Simulation summary

| Compound | Space group | Theory | Remark | c11 [GPa] | c12 [GPa] | c13 [GPa] | c33 [GPa] | c44 [GPa] |
|---|---|---|---|---|---|---|---|---|
| PbSiP2 | I-42d | PET-OMAD-S (machine-learned potential) | doubtful: the cell is unstable against strain in DFT | 117.5 | 64.28 | 44.27 | 43.26 | 18.18 |
| HfTiSi₂C₄ | P3m1, #156 | DFT (PBEsol) | doubtful: the cell is unstable against strain in DFT | 306.8 | 120.5 | 99.41 | 364.9 | -68.05 |
| PdInSn4 | P4/mmm | PET-OMAD-S (machine-learned potential) | - | 82.68 | 46.46 | 48.29 | 71.15 | -4.87 |